Simulation summary

Within r²SCAN, CsHgRhF6 in P312 is found to have an average QTAIM atomic volume of Cs of 37.5 Å^3, an average QTAIM atomic volume of Hg of 20.2 Å^3, an average QTAIM atomic volume of Rh of 12.0 Å^3 and an average QTAIM atomic volume of F of 15.9 Å^3. Within r²SCAN, AlGeF5 in Immm is found to have an average QTAIM atomic volume of Al of 3.0 Å^3, an average QTAIM atomic volume of Ge of 14.5 Å^3 and an average QTAIM atomic volume of F of 15.1 Å^3. C8H7N3 in P2_1/c was studied in r2SCAN+rVV10, where its average QTAIM atomic volume of C equals 10.1 Å^3, its average QTAIM atomic volume of H equals 5.8 Å^3 and its average QTAIM atomic volume of N equals 14.4 Å^3. Within r²SCAN, Mg2IrAu in P4/mmm is found to have an average QTAIM atomic volume of Mg of 5.1 Å^3, an average QTAIM atomic volume of Ir of 26.8 Å^3 and an average QTAIM atomic volume of Au of 26.5 Å^3. Within r2SCAN+U, LaNiTeO6 in C2 is found to have an average QTAIM atomic volume of La of 19.2 Å^3, an average QTAIM atomic volume of Ni of 7.6 Å^3, an average QTAIM atomic volume of Te of 8.5 Å^3 and an average QTAIM atomic volume of O of 13.9 Å^3. Within r²SCAN, gadolinium hafnate in C2/m is found to have an average QTAIM atomic volume of Gd of 15.7 Å^3, an average QTAIM atomic volume of Hf of 11.8 Å^3 and an average QTAIM atomic volume of O of 18.3 Å^3. Within r2SCAN+U, BaFe2CmO5 in P4/mmm is found to have an average QTAIM atomic volume of Ba of 21.8 Å^3, an average QTAIM atomic volume of Fe of 9.4 Å^3, an average QTAIM atomic volume of Cm of 16.1 Å^3 and an average QTAIM atomic volume of O of 12.4 Å^3. Within r²SCAN, CaLa2InC in P4/mmm is found to have an average QTAIM atomic volume of Ca of 15.5 Å^3, an average QTAIM atomic volume of La of 26.0 Å^3, an average QTAIM atomic volume of In of 50.9 Å^3 and an average QTAIM atomic volume of C of 20.1 Å^3. Within r²SCAN, Ce2Ni3OsSi4 in P-4m2 is found to have an average QTAIM atomic volume of Ce of 18.4 Å^3, an average QTAIM atomic volume of Ni of 14.1 Å^3, an average QTAIM atomic volume of Os of 22.0 Å^3 and an average QTAIM atomic volume of Si of 13.8 Å^3. Within r²SCAN, YGaGe in Cc is found to have an average QTAIM atomic volume of Y of 16.7 Å^3, an average QTAIM atomic volume of Ga of 20.6 Å^3 and an average QTAIM atomic volume of Ge of 25.0 Å^3. Within r²SCAN, Sr2Pt2GaAl in Ibam is found to have an average QTAIM atomic volume of Sr of 20.8 Å^3, an average QTAIM atomic volume of Pt of 37.4 Å^3, an average QTAIM atomic volume of Ga of 15.6 Å^3 and an average QTAIM atomic volume of Al of 8.0 Å^3. Mn2CoGaC in P4/mmm was studied in r²SCAN, where its average QTAIM atomic volume of Mn equals 10.7 Å^3, its average QTAIM atomic volume of Co equals 11.6 Å^3, its average QTAIM atomic volume of Ga equals 16.5 Å^3 and its average QTAIM atomic volume of C equals 9.3 Å^3.